Calculated properties

Calculations on SnSb2S2Te2 [R3m] (+0.8% uniaxial deformation along [1-100]) with DFT (LDA) yield an energy relative to the unstrained cell of 0.312 meV/atom and a uniaxial stress, positive in tension of 0.480 GPa.
With DFT-PBEsol, we obtain for Ge3O4 [Pbam] (+1.12% shear strain between [100] and [010]) an energy relative to the unstrained cell of 0.262 meV/atom and a shear stress of 0.602 GPa.